Computed values

Crystal  Symmetry  Case  Method  Remark  Result
CaLaSe<sub>2</sub>  P4/mmm, No. 123  (001) in-plane biaxial strain of +1.5%, no out-of-plane cell relaxation  v2-sregTM  -  density of states within about 0.2 eV of the Fermi energy 0.371 states/eV per atom; average Fermi velocity 6.654 10⁵ m/s
VCu<sub>2</sub>  Immm, No. 71  -  r2SCAN  -  density of states within about 0.2 eV of the Fermi energy 0.565 states/eV per atom; average Fermi velocity 2.980 10⁵ m/s
Pt<sub>2</sub>CuAl  Pmmm, No. 47  -  HISS  -  density of states within about 0.2 eV of the Fermi energy 0.168 states/eV per atom; relative total energy (I4/mmm phase taken as zero) 24.68 meV atom⁻¹
Sn<sub>3</sub>Ge<sub>2</sub>C  I-4m2, No. 119  [001] axis strained uniaxially by +1%  LDA  -  density of states within about 0.2 eV of the Fermi energy 0.162 states/eV per atom; energy relative to the unstrained structure 0.505 meV atom⁻¹; σ (uniaxial, tension positive) 0.714 GPa
Mg<sub>4</sub>Pd<sub>3</sub>Cd  R-3m, No. 166  -  r2SCAN  -  density of states within about 0.2 eV of the Fermi energy 0.344 states/eV per atom
WCoGe  P63mc  on the lattice of NbCoGe  optB86b-vdW  -  density of states within about 0.2 eV of the Fermi energy 0.876 states/eV per atom
Ti<sub>3</sub>Ru<sub>2</sub>Pt (101) surface  P4/mmm, No. 123  11.7 Å thick film  HSE06  -  density of states within about 0.2 eV of the Fermi energy 0.534 states/eV per atom
Hf2NbGe2  P4/mbm  -  r2SCAN  -  density of states within about 0.2 eV of the Fermi energy 0.401 states/eV per atom
VRhCoIr  Pmmm, No. 47  +1.6% (001) biaxial strain  MGGAC  -  density of states within about 0.2 eV of the Fermi energy 0.540 states/eV per atom; average Fermi velocity 4.341 10⁵ m/s
CaPtGe  Imm2, No. 44  -  r2SCAN+rVV10  -  density of states within about 0.2 eV of the Fermi energy 0.340 states/eV per atom
Zr<sub>4</sub>N  Pm-3m, No. 221  -  LAK  -  density of states within about 0.2 eV of the Fermi energy 0.839 states/eV per atom
MoRuIrO6  P3m1  -  PBEsol  -  density of states within about 0.2 eV of the Fermi energy 0.291 states/eV per atom; DOS spin polarization near E<sub>F</sub> -5.71 %; Voigt–Reuss–Hill shear modulus 97.55 GPa; VRH-averaged elastic modulus E 264.5 GPa; elastic tensor component C<sub>11</sub> 436.1 GPa; elastic tensor component C<sub>12</sub> 268.2 GPa
L12 TaRh<sub>3</sub>  -  -  optB88-vdW  -  density of states within about 0.2 eV of the Fermi energy 0.535 states/eV per atom; average Fermi velocity 5.320 10⁵ m/s
L12 UAl<sub>3</sub>  -  [001] axis strained uniaxially by +2.25%  PBEsol+SOC  not the ground state  density of states within about 0.2 eV of the Fermi energy 1.611 states/eV per atom; highest spin magnetic moment among all atomic sites 1.494 μ_B; maximum magnitude of the site-projected orbital moment 1.599 μ_B
GaB<sub>2</sub>As<sub>2</sub>Sb  Imm2, No. 44  +1% (100) biaxial strain  r2SCAN  -  density of states within about 0.2 eV of the Fermi energy 0.103 states/eV per atom; energy relative to the unstrained structure 2.461 meV atom⁻¹; average of the two in-plane principal stresses (tension taken as positive) 2.087 GPa
Y<sub>4</sub>HfN<sub>5</sub> (110) surface  I4/m, No. 87  10.7 Å thick film  LDA  -  density of states within about 0.2 eV of the Fermi energy 0.165 states/eV per atom